r2SCAN+rVV10 predicts that Pnma Sr3GeO(010) on P3221 SiO2(01-11), fit 2 has a shortest distance across of 1.60 Å. r2SCAN+rVV10 gives iron rhodium (100) covered by titanium (101̄0) a shortest distance across of 2.46 Å. r2SCAN+rVV10 gives bismuth phosphate (0001) covered by AlB2-type yttrium disilicide (112̄0) a shortest distance across of 1.74 Å and an interface dipole of -0.790 eV. r2SCAN+rVV10 predicts that Pm-3m TiRu(100) on P42/mnm FeF2(110) has a shortest distance across of 1.97 Å. r2SCAN+rVV10 gives TaNi₃ (100) covered by LaNi₂ (111) a shortest distance across of 2.51 Å. r2SCAN+rVV10 gives Si₃Ge (110) [diamond structure (100)] covered by lanthanum stannate (100) a shortest distance across of 1.61 Å. r2SCAN+rVV10 predicts that I4/mmm Ba2SnO4(001) on Ima2 Ba2In2O5(100) has a shortest distance across of 2.11 Å. r2SCAN+rVV10 predicts that magnesium fluoride (100) covered by niobium monoboride (010) has a shortest distance across of 2.26 Å and an interface dipole of -0.163 eV. r2SCAN+rVV10 gives Fm-3m Ag(111) on I4/m Ba2CaWO6(101), fit 3 a shortest distance across of 2.42 Å and an interface dipole of 2.55 eV. r2SCAN+rVV10 gives Cmcm YSi(001) on Pnma CaTiO3(010) a shortest distance across of 2.15 Å and an interface dipole of -0.65 eV. r2SCAN+rVV10 predicts that Fm-3m TiN(100) on Fm-3m K2O(111) has a shortest distance across of 2.93 Å and an interface dipole of 0.936 eV. r2SCAN+rVV10 gives Ba₃Nb₂O₈ (011̄2) covered by Y₂BiO₂ (103) a shortest distance across of 2.19 Å and an interface dipole of 1.05 eV. r2SCAN+rVV10 gives R-3 Pd20Te7(10-11) on Cmcm Ta3N5(001) a shortest distance across of 2.11 Å and an interface dipole of 0.91 eV. r2SCAN+rVV10 predicts that La₂TiO₅ (010) covered by holmium (101̄0) has a shortest distance across of 2.16 Å and an interface dipole of 1.98 eV. r2SCAN+rVV10 gives Im-3m W(100) on P2/c InTaO4(010) a shortest distance across of 2.05 Å and an interface dipole of 0.68 eV. r2SCAN+rVV10 predicts that zinc metasilicate (110) covered by diplatinum silicide (101) has a shortest distance across of 1.71 Å and an interface dipole of -0.93 eV. r2SCAN+rVV10 gives Pmc21 InGaN2(010) [wurtzite (10-10)] on P3121 GeO2(10-10) a shortest distance across of 1.83 Å. r2SCAN+rVV10 predicts that RbTmO₂ (101̄4) covered by CuAl (101̄) has a shortest distance across of 1.83 Å and an interface dipole of 2.92 eV. r2SCAN+rVV10 predicts that Fd-3m PrMg2(110) on I-42d CuAlTe2(110) has a shortest distance across of 2.55 Å and an interface dipole of -1.00 eV. r2SCAN+rVV10 gives trigonal silica (101̄0) covered by RuAl₂ (001), lattice match 4 a shortest distance across of 1.90 Å. r2SCAN+rVV10 predicts that tetragonal germanium dioxide (101) covered by rhombohedral gallium oxide (101̄1) has a shortest distance across of 1.90 Å. r2SCAN+rVV10 gives strontium zinc oxide (001) covered by Zr₃Al₃C₅ (0001) a shortest distance across of 1.78 Å and an interface dipole of -0.601 eV. r2SCAN+rVV10 predicts that Fm-3m Ca(100) on Fm-3m CaS(100), fit 2 has a shortest distance across of 2.78 Å and an interface dipole of 0.740 eV. r2SCAN+rVV10 gives Im-3m Cr(111) on Fm-3m Mg2Sn(111) a shortest distance across of 2.63 Å and an interface dipole of 0.54 eV.